compound, symmetry, functional, unit cell volume [Å³], number of formula units Z, volume per atom [Å³]
V2RhNi, P4/mmm, PBEsol, 49.61, 1, 12.40